AlSiTe$_{3}$ in C2/m by r²SCAN+rVV10 -> volume of the conventional unit cell 585.0 Å³, number of atoms in the cell 20
sodium sulfocyanate in Pmn2$_{1}$ by r2SCAN -> conventional cell volume (8 atoms) 147.0 Å³
SnAuAgIn in P4$_{2}$/mmc by r²SCAN+SOC -> cell volume 166.8 Å³, number of formula units Z 2
WAs$_{2}$O$_{7}$ in P2$_{1}$/c by LDA -> volume of the conventional unit cell (Z = 4) 543.8 Å³, volume per atom 13.60 Å³
Sn$_{20}$Te$_{9}$S$_{30}$Cl$_{20}$ in P1 by r²SCAN+rVV10 -> volume of the unit cell 2237 Å³, number of atoms in the cell 79
BaNH in Cmcm by r²SCAN+rVV10 -> cell volume V (12 atoms) 213.8 Å³, volume per atom 17.82 Å³
Ti$_{2}$GaSi in Amm2 by r2SCAN -> conventional cell volume 124.4 Å³, number of atoms in the cell 8, volume per atom 15.55 Å³
Ag$_{2}$SnTe$_{3}$ in Cmc2$_{1}$ by PET-OMat-S (machine-learned potential) -> unit cell volume (24 atoms) 828.5 Å³, volume per atom 34.52 Å³
Ge$_{2}$BiSbSe$_{5}$ in Cm by r2SCAN -> unit cell volume (18 atoms) 496.4 Å³
potassium metaaluminate in Fd-3m by r2SCAN -> unit cell volume 508.2 Å³, number of formula units Z 8
InGaSe2 in Pmn21 by r²SCAN+rVV10 -> cell volume V (8 atoms) 197.1 Å³, volume per atom 24.64 Å³
PtSSe in P3m1 by LDA -> unit-cell volume 216.8 Å³, number of atoms in the cell 12